Simulation summary

* hexagonal Ta2GeC in P63/mmc: MACE-MPA-0 (machine-learned potential) lowest zone-centre optic mode frequency (negative when imaginary) 60.91 cm-1